Compound; Symmetry; Method; Result
NaBaVF6; P312; SevenNet-l3i5 (machine-learned potential); "volume of the conventional unit cell (9 atoms) 155.5 Å³; volume per atom 17.27 Å³"
ordered Cd0.5Zn0.5O; P4/mmm; PBE+D3(BJ); unit-cell volume (4 atoms) 49.03 Å³
Hf3ZrTe3S2Se3; Cm; PBE+D3(BJ); "conventional cell volume 613.2 Å³; number of formula units Z 2; volume per atom 25.55 Å³"
K2SrAu4; R-3m; r²SCAN+rVV10; "unit cell volume (hexagonal axes, 21 atoms) 550.8 Å³; volume per atom 26.23 Å³"
ScNi2Al2Si; P-62m; r2SCAN; "unit cell volume 254.7 Å³; number of atoms in the cell 18"
half-Heusler TiPtSn; -; r2SCAN; unit-cell volume (Z = 4) 237.0 Å³
Ba4Fe3S6F4; Pnma; r2SCAN; unit cell volume (68 atoms) 1445 Å³
In2Ga2Sb3F3; R3; LDA; volume of the unit cell (hexagonal axes, 30 atoms) 637.1 Å³
La2Ni2AsP; P-6m2; HSE06; unit cell volume (6 atoms) 118.0 Å³
BaCaY4O8; F-43m; r2SCAN; "unit cell volume 937.5 Å³; number of formula units Z 4"
Ca2AgSi; Fm-3m; PET-OMAD-S (machine-learned potential); "unit cell volume 364.9 Å³; number of atoms in the cell 16"
RuPd3; Pm-3m; PBE; "cell volume 59.50 Å³; number of formula units Z 1"
lead(IV) sulfide; Pnnm; PBEsol; "conventional cell volume (Z = 2) 163.2 Å³; volume per atom 27.21 Å³"
LaRh2GaSb; P4/nmm; r2SCAN; "unit cell volume 202.3 Å³; number of formula units Z 2"
GaAlTe2; P63mc; optB86b-vdW; "unit-cell volume 246.2 Å³; number of formula units Z 2"
U2O3; P-3m1; r²SCAN+U; conventional cell volume (Z = 1) 77.95 Å³
LuCr4C4; I4/m; PBEsol; "volume of the unit cell 184.3 Å³; number of atoms in the cell 18"
Ca2SrAl2As4; C2/m; PET-MAD-S 1.6 (machine-learned potential); "volume of the unit cell 448.0 Å³; number of formula units Z 2; volume per atom 24.89 Å³"
Rb4Li2BiSb; Amm2; PBEsol; "cell volume V 625.8 Å³; number of atoms in the cell 16; volume per atom 39.11 Å³"
ZrSSe; P3m1; PET-OMAD-S+D3(BJ) (machine-learned potential); "volume of the unit cell 64.56 Å³; number of formula units Z 1"
MnFePd3Co3; Amm2; PBEsol; "volume of the conventional unit cell 201.2 Å³; number of atoms in the cell 16"
Gd3Hf2AuBi3; P63/mcm; PBE+U; volume of the unit cell (18 atoms) 468.2 Å³
(N2H4)(Se2Br2)2; P-1; r²SCAN+D4; "unit cell volume (Z = 1) 307.3 Å³; volume per atom 21.95 Å³"
MgHgSe2; P-4m2; r²SCAN+SOC; "cell volume V 111.0 Å³; number of formula units Z 1"
Ba4Zr3O9(TeO3); R3m; r²SCANh; "cell volume (hexagonal axes, Z = 3) 910.2 Å³; volume per atom 15.17 Å³"
TaNb3N4O4; P1; PBEsol; "volume of the conventional unit cell 126.7 Å³; number of formula units Z 1"
Cu3InTiSe4; P-43m; LDA; unit cell volume (9 atoms) 205.1 Å³
BeZn3Se2Te2; Pmm2; PBEsol; "cell volume V 188.6 Å³; number of formula units Z 1"
Mg3Sc2Te6; Cm; r²SCAN+rVV10; unit cell volume (22 atoms) 683.5 Å³
AlVO3; R-3; r²SCAN+U; "unit cell volume (hexagonal axes) 280.2 Å³; number of formula units Z 6"
PdAgF4; C2/m; SCAN+rVV10; volume of the unit cell (Z = 2) 170.9 Å³
Cs3H2F; Cmcm; r²SCAN+D3(BJ); "unit-cell volume 707.8 Å³; number of atoms in the cell 24; volume per atom 29.49 Å³"